DFT results

* Bi2OS2 (P4/nmm, #129), -2.25% (001) biaxial strain, out-of-plane dimension fixed: PET-MAD-S 1.6+D3(BJ) (machine-learned potential) energy relative to the unstrained cell 15.20 meV/atom, mean in-plane stress, positive in tension -5.284 GPa